Simulation summary

Within r2SCAN+rVV10, ordered In1.5Ga0.5Bi (Pmc21) is found to have a states at the Fermi level per eV per atom of its element (In 5s) of 0.11, a states at the Fermi level per eV per atom of its element (In 5p) of 0.22, a states at the Fermi level per eV per atom of its element (Ga 4s) of 0.087, a states at the Fermi level per eV per atom of its element (Ga 4p) of 0.25, a states at the Fermi level per eV per atom of its element (Bi 6s) of 0.037 and a states at the Fermi level per eV per atom of its element (Bi 6p) of 0.32.
cobalt(III) oxide (Pbca) (600 K) was studied in r2SCAN+U, where its lattice thermal conductivity (a) equals 28 W/(m K), its lattice thermal conductivity (b) equals 25 W/(m K) and its lattice thermal conductivity (c) equals 20 W/(m K).